{"compound": "trigonal NaNiInCl6 (sodium nickel indium chloride)", "space_group": "P-31c", "method": "r²SCAN+U", "NV (300 K) [cm⁻³]": 1.2e+21, "splitting between the top valence band and the next same-spin band [eV]": 0.00, "separation of the valence-band edges of the two spin channels [eV]": 0.12}
{"compound": "triclinic Cu6OF11", "space_group": "P1", "method": "r²SCAN", "NV (300 K) [cm⁻³]": 6.1e+20, "splitting between the top valence band and the next same-spin band [eV]": 0.02, "separation of the valence-band edges of the two spin channels [eV]": 0.06}
{"compound": "inverse spinel nickel ferrite", "space_group": "Imma", "method": "r²SCAN+U", "NV (300 K) [cm⁻³]": 3e+19, "splitting between the top valence band and the next same-spin band [eV]": 0.00, "separation of the valence-band edges of the two spin channels [eV]": 0.65}
{"compound": "trigonal SnMnTeO6", "space_group": "P321", "method": "r²SCAN+U", "NV (300 K) [cm⁻³]": 3.1e+20, "splitting between the top valence band and the next same-spin band [eV]": 0.03, "separation of the valence-band edges of the two spin channels [eV]": 0.21}